Calculated properties

| crystal | space group | system | theory | result |
|---|---|---|---|---|
| K2CeAlSi4O12 | C2/c, monoclinic | - | r²SCAN+U | energy of formation -3.19 eV per atom |
| CrNiPt2 | P4/mmm, tetragonal | - | r²SCAN | site moments (Cr) 2.97 μB; site moments (Ni) 0.74 μB; site moments (Pt) 0.08 μB |
| IrPbTe4 | P2/m, monoclinic | - | HSE | density of states within about 0.2 eV of the Fermi level 0.332 states/eV per atom |
| MgCd2Se2S | Cmc21, orthorhombic | (310) slab | r²SCAN | surface energy 0.41 J/m² |